At the r²SCAN with HSE06 band edges level, Nb<sub>Li</sub> in cation-ordered rocksalt lithium orthoniobate (remark: further charges may be stable) shows a number of unpaired electrons (q = -3) of 1.
At the r²SCAN with HSE06 band edges level, N<sub>Se</sub> in tetragonal La<sub>2</sub>Ag<sub>2</sub>O<sub>2</sub>TeSe [P4mm] (remark: further charges may be stable) shows a number of unpaired electrons (q = 0) of 1 and a number of unpaired electrons (q = -1) of 0.00.
According to r²SCAN with HSE06 band edges, P vacancy in GaAl2P3 [Cc] (site 4a at 0.37 0.42 0.13) (remark: further charges may be stable) has a number of unpaired electrons (q = +3) of 0.00, a number of unpaired electrons (q = +1) of 0.00, a number of unpaired electrons (q = 0) of 1 and a number of unpaired electrons (q = -1) of 0.00.
According to r²SCAN with HSE06 band edges, Mg on Al's site in AlVO4 [I-4] (remark: further charges may be stable) has a number of unpaired electrons (q = 0) of 1 and a number of unpaired electrons (q = -1) of 0.00.
According to r²SCAN with HSE06 band edges, Mg<sub>Al</sub> in monoclinic Ag<sub>2</sub>Al<sub>2</sub>SeS<sub>3</sub> [C2] has a number of unpaired electrons (q = 0) of 1 and a number of unpaired electrons (q = -1) of 0.00.
At the r²SCAN with HSE06 band edges level, Ni on Ga's site in Ga5As3S3 [Pmm2] (site 1a at 0 0 0) shows a number of unpaired electrons (q = 0) of 3, a number of unpaired electrons (q = -1) of 2 and a number of unpaired electrons (q = -2) of 1.
At the r²SCAN with HSE06 band edges level, N on O's site in Hf3SnO8 [P2] (site 2e at 0.23 0.92 0.33) shows a number of unpaired electrons (q = +1) of 2, a number of unpaired electrons (q = 0) of 1 and a number of unpaired electrons (q = -1) of 0.00.
At the r²SCAN with HSE06 band edges level, Zn<sub>Si</sub> in zinc silicate-III (remark: further charges may be stable) shows a number of unpaired electrons (q = 0) of 2, a number of unpaired electrons (q = -1) of 1 and a number of unpaired electrons (q = -2) of 0.00.
According to r²SCAN with HSE06 band edges, C<sub>O</sub> in tetragonal Ag<sub>4</sub>SiO<sub>4</sub> (silver orthosilicate) [P4<sub>2</sub>/n] has a number of unpaired electrons (q = +1) of 1 and a number of unpaired electrons (q = -1) of 1.
According to r²SCAN with HSE06 band edges, v<sub>O</sub> in wolframite-type gallium tantalate (on the 4g position, fractional coordinates 0.23, 0.11, 0.92) has a number of unpaired electrons (q = +2) of 0.00, a number of unpaired electrons (q = 0) of 0.00, a number of unpaired electrons (q = -1) of 1 and a number of unpaired electrons (q = -2) of 0.00.
At the r²SCAN+rVV10 with HSE06 band edges level, v<sub>C</sub> in monoclinic C<sub>6</sub>H<sub>5</sub>Cl<sub>2</sub>NaO<sub>4</sub>S [P2<sub>1</sub>/c] (on the 4e position, fractional coordinates 0.42, 0.07, 0.75) (remark: further charges may be stable) shows a number of unpaired electrons (q = +1) of 1 and a number of unpaired electrons (q = 0) of 0.00.
At the r²SCAN with HSE06 band edges level, F<sub>O</sub> in trigonal CaTiTeO<sub>6</sub> [P312] shows a number of unpaired electrons (q = +1) of 0.00, a number of unpaired electrons (q = 0) of 1 and a number of unpaired electrons (q = -1) of 0.00.
At the r²SCAN+rVV10 with HSE06 band edges level, Cu<sub>Sn</sub> in tetragonal Cu<sub>2</sub>CdSnTe<sub>4</sub> [I-42m] shows a number of unpaired electrons (q = 0) of 1, a number of unpaired electrons (q = -1) of 0.00 and a number of unpaired electrons (q = -2) of 1.
At the r²SCAN with HSE06 band edges level, v<sub>Sn</sub> in monoclinic Ca<sub>2</sub>PtSnO<sub>6</sub> [P2<sub>1</sub>/c] shows a number of unpaired electrons (q = -3) of 1 and a number of unpaired electrons (q = -4) of 0.00.
According to r²SCAN with HSE06 band edges, N<sub>S</sub> in monoclinic Cu<sub>2</sub>CdSiSeS<sub>3</sub> [Cm] (on the 2a site, fractional coordinates 0.89, 0, 0.74) (remark: further charges may be stable) has a number of unpaired electrons (q = 0) of 1 and a number of unpaired electrons (q = -1) of 0.00.
According to r²SCAN+rVV10 with HSE06 band edges, Fe_Mg in Cu2MgSiTe4 [I-42m] (remark: further charges may be stable) has a number of unpaired electrons (q = 0) of 4 and a number of unpaired electrons (q = -1) of 3.
At the r²SCAN with HSE06 band edges level, B on Si's site in Ca4Al2Si2O11 [C2] shows a number of unpaired electrons (q = +1) of 0.00, a number of unpaired electrons (q = 0) of 1 and a number of unpaired electrons (q = -1) of 0.00.
At the r²SCAN with HSE06 band edges level, Sc on Y's site in YScO3 [P63cm] (site 4b at 1/3 2/3 0.04) shows a number of unpaired electrons (q = +2) of 0.00, a number of unpaired electrons (q = +1) of 1 and a number of unpaired electrons (q = 0) of 0.00.
According to r²SCAN with HSE06 band edges, Y on Zn's site in YZnAsO [P4/nmm] has a number of unpaired electrons (q = +1) of 0.00, a number of unpaired electrons (q = -1) of 0.00, a number of unpaired electrons (q = -2) of 1 and a number of unpaired electrons (q = -3) of 0.00.
At the r²SCAN with HSE06 band edges level, v<sub>O</sub> in fergusonite lanthanum niobate [C2/c] (at (0.15, 0.29, 0.66), Wyckoff 8f) (remark: further charges may be stable) shows a number of unpaired electrons (q = +2) of 0.00, a number of unpaired electrons (q = +1) of 1 and a number of unpaired electrons (q = 0) of 0.00.
According to r²SCAN+rVV10 with HSE06 band edges, v<sub>C</sub> in trigonal Sc<sub>2</sub>CF<sub>2</sub> [P-3m1] (remark: further charges may be stable) has a number of unpaired electrons (q = +3) of 1, a number of unpaired electrons (q = +2) of 0.00 and a number of unpaired electrons (q = +1) of 1.
According to r²SCAN+rVV10 with HSE06 band edges, F<sub>S</sub> in monoclinic Si<sub>2</sub>Se<sub>3</sub>S [Cm] has a number of unpaired electrons (q = +1) of 0.00, a number of unpaired electrons (q = 0) of 1 and a number of unpaired electrons (q = -1) of 0.00.
According to r²SCAN+rVV10 with HSE06 band edges, Mg on La's site in La3ZnGaSe7 [P63] (remark: further charges may be stable) has a number of unpaired electrons (q = 0) of 1 and a number of unpaired electrons (q = -1) of 0.00.
At the r²SCAN+rVV10 with HSE06 band edges level, Ni<sub>Mg</sub> in orthorhombic Sr<sub>2</sub>MgSb<sub>2</sub> [Cmc2<sub>1</sub>] shows a number of unpaired electrons (q = 0) of 2 and a number of unpaired electrons (q = -1) of 1.